DFT results

Calculations on tetragonal Cs4VCl6 [P4/mnc, tetragonal] with r²SCAN+U+rVV10 yield a ΔE_hull of 64 meV atom⁻¹ and a density ρ of 3.41 g/cc.
With DFT-r2SCAN, we obtain for TlGaSi3O8 [P-1] a ΔE_hull of 0.0 meV atom⁻¹, a cohesive energy Ec of 5.82 eV/atom, a density ρ of 4.25 g/cc and a formation enthalpy with spin-orbit coupling of -2.603 eV/atom.
Calculations on triclinic Rb2SnTe3 [P-1, triclinic] with r²SCAN+rVV10 yield a ΔE_hull of 21 meV atom⁻¹, a cohesive energy Ec of 2.93 eV/atom, a density ρ of 4.38 g/cc and a formation enthalpy with spin-orbit coupling of -0.825 eV/atom.
With r²SCAN+rVV10, we obtain for monoclinic C11H20AuClN2 [C2/c, monoclinic] a ΔE_hull of 125 meV atom⁻¹, a cohesive energy Ec of 4.34 eV/atom, a density ρ of 2.09 g/cc and a formation enthalpy with spin-orbit coupling of -0.156 eV/atom.